r2SCAN run on orthorhombic BaAlH5 (Pna21, No. 33) finished: formation energy from the elements = -0.44 eV atom⁻¹
G₀W₀@r2SCAN (with r2SCAN's spin-orbit coupling added) run on orthorhombic Cs2BiH (Pnma, No. 62) finished: calculated smallest direct gap from G0W0 with spin-orbit coupling = 1.66 eV, calculated energy of the minimum direct gap above E_g in G₀W₀ with SO coupling = 0.00 eV
LDA run on tetragonal Hf2CN (P4/mmm, No. 123) finished: B_0 = 288 GPa
r2SCAN run on cubic ThFeNi4 (F-43m, No. 216) finished: average volume per atom = 14.0 Å³ per atom
r2SCAN run on L12 ScGa3 (Pm-3m, No. 221) finished: ρ(300 K) for 8 nm × 8 nm wire from r2SCAN = 25.2 μΩ-cm
r2SCAN run on rhombohedral BeAlBO4 (R3, No. 146) finished: average volume per atom = 8.6 Å³ per atom
r2SCAN+rVV10 run on Ge2Si2BiAs5 (P-3m1) finished: average volume per atom = 24.9 Å³ per atom
r2SCAN run on cubic LiRaBr3 (Pm-3m, No. 221) finished: r2SCAN high-frequency relative permittivity = 3.58
PBEsol run on tetragonal Na3MgPd2Hg4 (P4/mbm, No. 127), wavelength: 633, thickness: 10 finished: minimum plasma energy over polarizations = 3.78 eV, intermediate-to-maximum principal plasma frequency ratio = 0.81, reflectance (633 nm) = 70 %, localized surface plasmon resonance quality factor −ε_1/ε_2 at 633 nm = 0.89, lightness L* = 86, a* = 0.00
PBEsol run on wurtzite CdSe (P63mc, No. 186), at 1 GPa (remark: without LO-TO splitting) finished: highest phonon wavenumber at q = 0 (without LO–TO splitting) = 191 1/cm
r2SCAN+rVV10 run on rhombohedral CsSnBr3 (R-3c, No. 167) finished: electron effective mass for density of states calculations = 0.49 mₑ, effective electron mass m_n* in the direction of lowest mass = 0.33 mₑ, heaviest principal electron mass = 0.33 mₑ, CB to CB+1 separation ΔE at the CBM k-point = 0.05 eV, density of states effective mass of holes m_dh = 0.08 mₑ, hole effective mass in the lightest direction = 0.08 mₑ
PET-OMAD-S (machine-learned potential) run on rock-salt BaS (Fm-3m), at 6 GPa finished: average κ_L at 300 K = 11.91 W/mK, average κ_L at 300 K (isotopically pure) = 12.02 W/mK